DFT results

Formula, Method, Remark, "κ_min (Cahill-Pohl, 300 K) [W/mK]", High-temperature limit of the Cahill-Pohl minimum thermal conductivity [W/mK], Longitudinal sound speed cL [km/s], Shear sound velocity [km/s]
"amorphous Se-Ge-Si (37 at.% Ge and 18 at.% Si, balance Se)", r2SCAN+rVV10, a learned potential made the glass; its conductivities tend to be high, 0.41, 0.42, 3.15, 1.81
"amorphous titanium tungsten silicon niobium oxide (W/(Ti+W+Si+Nb) = 0.22, Si/(Ti+W+Si+Nb) = 0.15, Nb/(Ti+W+Si+Nb) = 0.12)", r2SCAN+rVV10, a learned potential made the glass, 0.92, 1.0, 4.92, 2.69
"amorphous zinc indium tungsten oxide (In/(Zn+In+W) = 0.39, W/(Zn+In+W) = 0.16)", r2SCAN+rVV10, a learned potential made the glass, 0.83, 0.90, 4.49, 2.22
"amorphous silicon aluminum strontium oxide (Al/(Si+Al+Sr) = 0.15, Sr/(Si+Al+Sr) = 0.15)", r2SCAN+rVV10, a learned potential made the glass, 0.99, 1.1, 5.47, 3.27
amorphous hafnium aluminum zirconium oxide (Hf0.76Al0.12Zr0.12O1.94), r2SCAN+rVV10, a learned potential made the glass, 0.96, 1.1, 4.93, 2.62
"amorphous Si0.506C0.494:H (17 at.% H, 1.916 g/cm3)", r2SCAN+rVV10, a learned potential made the glass, 1.3, 1.7, 8.20, 5.19
amorphous tantalum lead oxide (Ta0.8Pb0.2O2.2), r2SCAN+rVV10, a learned potential made the glass, 0.63, 0.66, 3.43, 1.88
amorphous silicon aluminum oxide (Si0.83Al0.17O1.915), r2SCAN+rVV10, a learned potential made the glass, 1.1, 1.2, 5.94, 3.55
amorphous Ta48W26Ge17Ti9 oxide, r2SCAN+rVV10, a learned potential made the glass; the cells have voids, 0.64, 0.67, 3.38, 2.01
"amorphous zinc tin aluminum indium oxide (Sn/(Zn+Sn+Al+In) = 0.23, Al/(Zn+Sn+Al+In) = 0.21, In/(Zn+Sn+Al+In) = 0.16)", r2SCAN+rVV10, a learned potential made the glass, 1.0, 1.2, 5.40, 2.80
"amorphous Si0.676N0.324:H (29 at.% H, 2.464 g/cm3)", r2SCAN+rVV10, a learned potential made the glass, 1.4, 1.8, 7.93, 4.35
"amorphous tantalum lanthanum hafnium oxide (La/(Ta+La+Hf) = 0.33, Hf/(Ta+La+Hf) = 0.28)", r2SCAN+rVV10, a learned potential made the glass, 0.75, 0.80, 4.22, 2.14
amorphous IGTO (In:Ga:Sn = 57:24:19), r2SCAN+rVV10, a learned potential made the glass, 0.95, 1.1, 5.22, 2.63
"amorphous Te-Ge-Si (27 at.% Ge and 20 at.% Si, balance Te)", r2SCAN+rVV10, a learned potential made the glass; its conductivities tend to be high, 0.30, 0.31, 2.62, 1.48
"amorphous hafnium zirconium yttrium oxide (Zr/(Hf+Zr+Y) = 0.4, Y/(Hf+Zr+Y) = 0.16)", r2SCAN+rVV10, a learned potential made the glass, 0.99, 1.1, 5.36, 2.78
"amorphous SiYON (27 at.% Si, 10.5 at.% Y, 48.1 at.% O and 14.4 at.% N)", r2SCAN+rVV10, a learned potential made the glass, 1.1, 1.3, 6.31, 3.51
amorphous C57N19Si16B8 at 2.788 g/cm³, r2SCAN+rVV10, a learned potential made the glass; the alloy has partly unmixed, 1.8, 3.2, 11.6, 6.64
"amorphous AlLaON (21.9 at.% Al, 18.7 at.% La, 56.4 at.% O and 3 at.% N)", r2SCAN+rVV10, a learned potential made the glass, 0.91, 1.0, 5.35, 2.75
"amorphous Te-Se-Ge (11 at.% Se and 6 at.% Ge, balance Te)", r2SCAN+rVV10, a learned potential made the glass; its conductivities tend to be high, 0.23, 0.23, 2.18, 1.17